Cs2S3 in Cmc2_1
functional: GW (G0W0@r2SCAN)
calculated smallest direct gap: 3.44 eV
quasiparticle residue at the top of the valence band: 0.77
Z(CBM): 0.79
calculated fundamental gap including spin–orbit effects: 3.39 eV
calculated E_g^dir (with SOC): 3.44 eV

OF2 in Aea2
functional: HSE06+D3
calculated smallest direct gap: 6.23 eV
density ρ: 1.68 g/cm3
formation energy with respect to competing phases: 76 meV per atom